Calculated properties

YSc3S6 (P21/m) was studied in perturbation theory (r2SCAN), where its AMSET input high-frequency relative permittivity equals 7.7.
Within r2SCAN, BaIn6Ga2 (P4/mmm) is found to have a real part ε_1 of the complex permittivity for 633 nm light of -24 and an ε″(633 nm) of 29.
Within r2SCAN, La5Sn3Cl (P63/mcm) is found to have a shear modulus of elasticity of 33.1 GPa, a Young's modulus of 82.9 GPa, a Poisson's coefficient ν of 0.25, a mass density of 6.40 g/cm³, a bulk modulus B of 54.0 GPa and a universal anisotropy index A^U of 0.19.
BaSrTiO4 (I4mm) was studied in r2SCAN, where its highest phonon frequency ω_max equals 769 cm^-1, its zone-center wavenumber ν_LO of the highest longitudinal mode equals 656 cm^-1, its phonon band center equals 284 cm^-1, its Debye temperature θ_D from the average phonon frequency equals 545 K, its width of the largest phonon bandgap equals 75 cm^-1 and its vibrational zero-point energy equals 52.9 meV atom⁻¹.
Within PBEsol, TiAl3-type TaPd3 ((001)-plane biaxial strain: +1.5%) is found to have a wavenumber of the lowest-lying optical phonon at the Brillouin zone centre (negative if imaginary) of 122.6 cm^-1.
Within r2SCAN+rVV10 shifted to the HSE06 gap, C8H18N2O9 (P2/c) is found to have a refractive index at 589 nm in a direction 58° from the a axis of 1.48, a refractive index along the b axis at 589 nm of 1.62 and a principal index of refraction at λ = 589 nm with vibration direction 27° from c of 1.65.
Within r2SCAN, a (1 1 0)-oriented HP3-silicon(IV) sulfide surface (S termination above Si, from the bulk band edges) is found to have a surface ionization potential (IP) of 7.63 eV.
Within PBEsol+DMFT, Ti2Co (I4/mmm) (pressure: 8 GPa) is found to have a largest long-lived d-shell local moment in the paramagnetic state of 0.283 μ_B, a max. instantaneous d moment of 1.649 μ_B and a QP mass enhancement of 1.375.
MgV4Ru5 (P4/mmm) was studied in r2SCAN, where its magnetization equals 0.12 T and its electron spin polarisation at ε_F equals 57 %.
Within HSE06+SOC, hole carriers in K2TiF6 (dipotassium hexafluorotitanate) (P-3m1) (remark: The holes are so heavy that they may hop rather than move in bands, which the calculation assumes) is found to have a maximum power factor per unit relaxation time (PF/τ) at room temperature of 17 ×10¹⁰ W/(m K² s), a maximum power factor per unit relaxation time (PF/τ) at 600 K of 19 ×10¹⁰ W/(m K² s) and a maximum power factor per unit relaxation time (PF/τ) at 900 K of 20 ×10¹⁰ W/(m K² s).
Within r2SCAN, LaScAgGa (F-43m) is found to have an occupation n_4d per Ag atom of 9.7, an Ag 4d-band center vs. E_F (occupied states) of -5.19 eV, an occupation n_4s per Ga atom of 1.3, a Ga 4s-band center vs. E_F (occupied states) of -6.01 eV, an occupation n_4p per Ga atom of 2.5 and a Ga 4p-band center vs. E_F (occupied states) of -1.60 eV.
TiCrRe2 (Fm-3m) was studied in r2SCAN, where its ⟨ε_2^inter⟩ (λ = 800–2500 nm) equals 89.3, its volume-normalized absorption cross-section of a small spherical particle in water, averaged over λ = 700–1350 nm equals 3.3 μm² per μm³ and its volume-normalized absorption cross-section of a small spherical particle in water, averaged over λ = 400–700 nm equals 10.0 μm² per μm³.
Within r2SCAN+rVV10, Tl3BrF2 (P21/m) is found to have a ratio of bulk to shear moduli (K/G) of 3.45, a longitudinal elastic wave velocity (v_l) of 1.83 km s⁻¹, a S-wave velocity V_S of 0.84 km s⁻¹, an average sound velocity of 0.94 km s⁻¹, a Debye temp. of 95 K and a minimum lattice thermal conductivity κ_min of 0.22 W/m-K.
Within r2SCAN, BaGd2ZnO5 (Pnma) is found to have a b-axis hole effective mass of 0.63 m₀, a m*_h,a of 1.0 m₀ and a hole effective mass along c of 12 m₀.
Within HSE06+SOC, electron transport in BiGaS3 (Ama2) is found to have a largest ratio of power factor to scattering time at room temperature with a thermopower of at least 100 μV/K in magnitude of 2.7 ×10¹⁰ W/(m K² s).
CuGaO (P-3) was studied in r2SCAN, where its mean atomic volume equals 11.4 A^3/atom.
Within r2SCAN+SOC, a Ga substitutional on Al in RuAl2 (Fddd) (site fraction 1/32) (remark: doubtful: it includes the strain energy of another functional's geometry) is found to have a substitution energy E_sub of 0.46 eV.
Fr6IBr5 (C2/m) was studied in r2SCAN+rVV10, where its mean Bader charge on francium atoms equals 0.84 e, its mean Bader charge on iodine atoms equals -0.81 e and its mean Bader charge on bromine atoms equals -0.84 e.
Within r2SCAN+rVV10, ordered NiHf0.5Zr0.5S3 (C2/m) is found to have a net spin moment of 0.00 μ_B/atom.
Within r2SCAN, LiSr2GeH (P21/m) is found to have an electron density-of-states effective mass of 2.8 m₀, a conduction-band effective DOS at room temperature of 1.2e+20 cm⁻³, a CB1–CB2 separation of 0.00 eV, a m_h* of 0.77 m₀, a m_h* (DOS) of 2.4 m₀ and a VB effective density of states at room temperature of 9.3e+19 cm⁻³.
Within r2SCAN, NaScB2O5 (P21/c) is found to have an energy above hull (E_hull) of 0.0 meV atom⁻¹, a cohesive energy of the solid of 6.44 eV/atom and a mass density of 2.86 g/cm³.
scheelite-type LuVO4 (I41/a) (+2.4% biaxial strain in the (110) plane) was studied in PBEsol, where its wavenumber of the lowest-lying optical phonon at the Brillouin zone centre (negative if imaginary) equals 98.95 cm^-1, its mean electronic dielectric constant ε_∞ equals 5.261 and its static refractive index n(0) averaged over directions equals 2.294.
TbP5 (terbium pentaphosphide) (P21/m) was studied in HSE06, where its E_form equals -0.65 eV/atom.
Within r2SCAN+rVV10, CaAgPaS4 (Imma) is found to have a mean Bader atomic volume of silver of 23.6 Å³, a mean Bader atomic volume of calcium of 13.1 Å³, a mean Bader atomic volume of protactinium of 18.9 Å³ and a mean Bader atomic volume of sulfur of 30.3 Å³.